Simulation summary

monoclinic sodium tantalum niobium oxide Na2TaNbO6 (P21/c) / r2SCAN / net spin moment 0.0 μ_B/atom